Computed values

compound & space group & system & theory & remark & result \\
\hline
SrF4 & C2/m & electrons & HSE06 + spin-orbit coupling & The electrons are so heavy that they may hop rather than move in bands, which the calculation assumes & thermoelectric power (TEP) at 300 K with doping of 1e+18 per cubic centimetre -895 uV/K; thermoelectric power (TEP) at 300 K with doping of 1e+19 per cubic centimetre -696 uV/K; thermoelectric power (TEP) at 300 K with doping of 1e+20 per cubic centimetre -498 uV/K; thermoelectric power (TEP) at 300 K with doping of 1e+21 per cubic centimetre -298 uV/K \\
orthorhombic Ba1 Fe1 N2 & Cmce & - & DFT-r2SCAN & - & elastic constant C44 23.5 GPa; elastic constant C55 11.0 GPa; elastic constant C66 10.6 GPa \\
orthorhombic Al2 Ca1 Zn3 & Cmcm & - & DFT-r2SCAN & - & G 30.9 GPa; Young's modulus E 80.0 GPa; Poisson coefficient 0.30; mass per unit volume 4.35 g/cm^3; bulk modulus 65.2 GPa; universal elastic anisotropy (A_U) 1.3 \\
W3Mo2Cr & Cmmm & - & DFT-r2SCAN & - & theoretical E_g (with SOC) 0.00 eV \\